* WS1.879Te0.121 [R3m], random alloy: DFT-HSE06 separation between the VBM and the conduction-band edge close to wave vector (0.33, 0.33, 0) 1.63 eV, separation between the VBM and the conduction-band edge close to wave vector (0.33, 0.33, 0.5) 1.66 eV
* MgSi0.25Ge0.75P2 [I-42d], random alloy: DFT-HSE06 separation between the VBM and the conduction-band edge close to wave vector (0.1, 0, 1) 2.25 eV
* Mg$_{0.1}$Zn$_{0.9}$SiAs$_2$ [I$\bar{4}$2d], randomly substituted solid solution: DFT-HSE06 separation between the VBM and the conduction-band edge close to wave vector (0.07, 0, 1) 1.90 eV, bandgap to the lowest conduction state at the zone-edge wave vector (0.5, 0.5, 0) 2.04 eV